DFT results

We ran r2SCAN+rVV10 on tetragonal SnO(001)/tetragonal HfO2(001), coincidence cell 2 and found that its work of separation is 0.240 J/m², its shortest distance across is 3.03 Å and its interface dipole is -0.133 eV.

When orthorhombic Cu2SnTe3(101)/fcc Cu(111) is calculated with r2SCAN+rVV10, the work of separation is 1.56 J/m², the shortest distance across is 2.46 Å and the contact potential is -0.432 eV.

When orthorhombic FeAl3Si2(001)/L-Mg2NF(001) is calculated with r2SCAN+rVV10 (remark: this method failed a lab check: work of separation), the work of separation is 2.00 J/m².

When cubic GaSb(110)/cubic LaAlO3(110) is calculated with r2SCAN+rVV10, the work of separation is 0.56 J/m², the shortest distance across is 1.92 Å and the interface dipole is 0.92 eV.